Simulation summary

ThRhP in P63/mmc was studied in r2SCAN, where its Th 6d PDOS at EF (states/eV/Th atom) equals 0.47, its Th 5f PDOS at EF (states/eV/Th atom) equals 0.13, its Rh 4d PDOS at EF (states/eV/Rh atom) equals 0.16 and its P 3p PDOS at EF (states/eV/P atom) equals 0.12.